r2SCAN meta-GGA predicts that TaNb₃Ir₄ [Pmma] has a DOS(EF) of 0.85 per eV per atom.